U2OsAl3 intermetallic (P6_3/mmc, No. 194) by DFT (PBEsol) => net moment per formula unit 4.34 μB
KTlLa2Th2Ti2O12 (Pmma, No. 51) by r2SCAN meta-GGA => net magnetic moment 0.00 μB per formula unit
ZrSiPo (P4/nmm) by rev-vdW-DF2 => net magnetisation per formula unit 0.00 μ_B
lithium niobium oxide (Li3NbO4) (I-42m, No. 121) by HSE06 hybrid DFT => magnetic moment 0.00 μB/formula unit
iron cobalt phosphide (FeCoP) (F-43m, No. 216) by r2SCAN meta-GGA => total magnetic moment 0.00 μB per formula unit
lanthanum germanide (La5Ge3) (P6_3/mcm, No. 193) by rev-vdW-DF2 => total spin moment 0.00 μB per formula unit
MoZn12 intermetallic (Im-3, No. 204) by r2SCAN meta-GGA => net magnetic moment 0.00 μB per formula unit
TiGe2O6 (P42/mnm) by r2SCAN meta-GGA => total spin moment 0.00 μB/formula unit
Zr3C2N (Immm, No. 71) by r2SCAN meta-GGA => total spin moment per formula unit 0.00 μB
CaCd3O4 (Imm2) by r2SCAN meta-GGA => total spin moment 0.00 μB per formula unit
CuPSe3 (R-3, No. 148) by r2SCAN meta-GGA (remark: the magnetic order is undecided) => magnetic moment 0.00 μB/formula unit
platinum zinc silicide (PtZn2Si) (I-42d, No. 122) by r²SCANh => magnetic moment 0.00 μB/formula unit
Cu2Mn2AsPb (P4mm, No. 99) by DFT (PBEsol) (remark: another spin order may be lower) => magnetic moment 7.73 μB per formula unit
In4W2CON6 (P3_1, No. 144) by r2SCAN meta-GGA => net magnetisation per formula unit 0.00 μ_B
YAgSn intermetallic (P-62m, No. 189) by DFT (PBE) => net moment per formula unit 0.00 μB
Y2Pd5Ga3 intermetallic (Cmc2_1, No. 36) by r2SCAN meta-GGA => magnetic moment 0.00 μB per formula unit
SrPtO3 (Pbca) by r2SCAN meta-GGA => magnetic moment per formula unit 0.00 μB
La8Ac3Cr4ThN20 (P4) by r2SCAN meta-GGA => total magnetic moment 0.00 μB per formula unit
ScMn2Si2 (I4/mmm) by MVS (remark: other calculations of this phase find no net moment) => magnetic moment per formula unit 4.79 μB
NiCuCd3P10 (R3m) by DFT (PBE) => net magnetisation per formula unit 0.00 μ_B
ZrOSe (P2_13, No. 198) by r²SCAN+rVV10 => magnetic moment 0.00 μB per formula unit
Y3Co2Al3 intermetallic (Pnma, No. 62) by r2SCAN meta-GGA => total spin moment 0.00 μB/formula unit
Hf4VSSe9 (P3m1) by HSE06+D3(BJ) (remark: another spin order may be lower) => net magnetic moment 1.15 μB/formula unit
copper technetium oxide (Cu2TcO3) (C2/m, No. 12) by r2SCAN meta-GGA => total spin moment per formula unit 0.00 μB